Simulation summary

We ran PBEsol on Cu2ZrP2 (P-3m1) and found that its softest optical mode frequency at q = 0 (negative if unstable) is 110.4 cm-1. We ran r2SCAN+D3(BJ) on CAl4Cl6O (R3m) and found that its calculated band gap is 2.79 eV. When F-43m CdS(100) on I-4 InPS4(100) is calculated with r2SCAN+rVV10 with HSE06 band edges, the valence band offset of CdS with respect to InPS4 is -0.49 eV and the conduction band offset of CdS with respect to InPS4 is -1.85 eV. We ran r2SCAN on Mg2RuGe (P63/mmc) and found that its plasma frequency ωp is 4.89 eV, its root-mean-square Fermi velocity is 5.48 ×10⁵ m/s, its λ × ρ0 is 12.4 ×10⁻¹⁶ Ω m², its lowest plasma frequency ωp is 3.26 eV, its maximum plasma frequency is 5.53 eV and its resistivity × MFP along the best axis is 10.9 ×10⁻¹⁶ Ω m². When Ge/Si0.875Sn0.125 on Ge(110) is calculated with HSE06 + SOC, the conduction band offset of Si0.875Sn0.125 with respect to Ge is -0.307 eV, the valence band offset of Ge with respect to Si0.875Sn0.125 is 0.408 eV, the calculated energy gap of Ge is 0.716 eV and the calculated energy gap of Si0.875Sn0.125 is 0.817 eV. When HfTiN (C2/m) is calculated with MS-B86bl (remark: doubtful: it includes the strain energy of another functional's geometry), the ΔHf is -1.19 eV/atom. When NdNi2P2 (I4/mmm) is calculated with r2SCAN, the B0 is 139 GPa. We ran r2SCAN on YGeS (P4/nmm) and found that its Vzz(Y) is 2.51 ×10²¹ V/m², its asymmetry parameter η of the Y EFG tensor is 0.00, its Vzz(Ge) is -13.8 ×10²¹ V/m², its asymmetry parameter η of the Ge EFG tensor is 0.00, its abs(CQ) for Ge is 65.3 MHz and its highest nuclear quadrupole resonance frequency of germanium is 10.9 MHz. When YScGa2 (Amm2) is calculated with r2SCAN, the ΔHf is -0.70 eV/atom. We ran HSE06 on CoIrS4 (P21/c) and found that its calculated band gap is 0.00 eV. When Sr3Ag4Si4 (Immm) is calculated with r2SCAN, the ΔHf is -0.34 eV/atom. When SrIrN (P42/mmc) is calculated with r2SCAN, the second-order elastic constant C11 is 396 GPa, the second-order elastic constant C12 is 49.4 GPa, the second-order elastic constant C13 is 49.2 GPa, the second-order elastic constant C33 is 131 GPa, the second-order elastic constant C44 is 35.0 GPa and the second-order elastic constant C66 is 27.9 GPa. When Sc6Ru5Ga (Immm) is calculated with r2SCAN, the reflectance at 450 nm is 40 %, the reflectance at 550 nm is 45 %, the reflectance at 633 nm is 48 % and the reflectance at 650 nm is 49 %. We ran r2SCAN+rVV10 on K2NaInAs2 (Ibam) and found that its formation energy relative to the convex hull is 9 meV/atom, its cohesive energy Ec is 2.61 eV/atom and its ρ is 3.53 g/cc. Experiment gives K2NaInAs2 (orthorhombic) a density of 3.461 g/cm³ (calculated from X-ray cell). When Cu3NiAl8 (Pm-3m) is calculated with r2SCAN+rVV10, the V/N is 15.4 Å^3/atom. When Ba3Mg2Cu2As4 (P-3m1) is calculated with PBEsol, the B0 is 54 GPa.